Simulation summary

| Compound | Symmetry | Functional | Remark | Result |
|---|---|---|---|---|
| monoclinic W₂MoSe₄Te₂ | No. 8 | rev-vdW-DF2 | - | volume of the conventional unit cell (18 atoms) 400.4 Å³ |
| delafossite NdCuO₂ | - | r2SCAN | - | unit cell volume (hexagonal axes, Z = 3) 206.8 Å³ |
| tetragonal calcium dioxide (CaO₂) | No. 139 | PBEsol | - | volume of the unit cell 70.97 Å³; number of formula units Z 2 |
| Re2BC | P-3m1 | r2SCAN | - | cell volume V (8 atoms) 81.52 Å³; volume per atom 10.19 Å³ |
| W3Ta3Co7 | R3m | PET-OMat-S (machine-learned potential) | - | cell volume V (hexagonal axes) 515.5 Å³; number of formula units Z 3; volume per atom 13.22 Å³ |
| tetragonal CaZn₂Sn₂ | No. 139 | PBEsol | - | unit cell volume 228.3 Å³; number of atoms in the cell 10 |
| rhombohedral Rb₂InBiI₆ | No. 146 | r2SCAN | - | unit-cell volume (hexagonal axes, 30 atoms) 1465 Å³ |
| cubic LiSr | No. 221 | r2SCAN | - | conventional cell volume (Z = 1) 78.14 Å³ |
| C15 TaV₂ | No. 227 | PET-OMat-S (machine-learned potential) | - | volume of the unit cell (24 atoms) 363.2 Å³ |
| tetragonal WRh₂Ni | No. 139 | PBEsol | - | unit-cell volume 105.7 Å³; number of atoms in the cell 8; volume per atom 13.22 Å³ |
| triclinic Ag₃Sn₂Sb₂ | No. 2 | PBEsol | doubtful: the cells may differ in a second way, such as a distortion that only some of them made, so their differences needn't come from the stated change | conventional cell volume 163.8 Å³; number of atoms in the cell 7 |
| tetragonal LaPdGe₂Si | No. 107 | r2SCAN | - | unit cell volume 195.7 Å³; number of formula units Z 2; volume per atom 19.57 Å³ |